DFT results

Be<sub>2</sub>GeO<sub>4</sub> (I-42d)
functional: hybrid DFT (HSE06)
volume: 9 Å³ per atom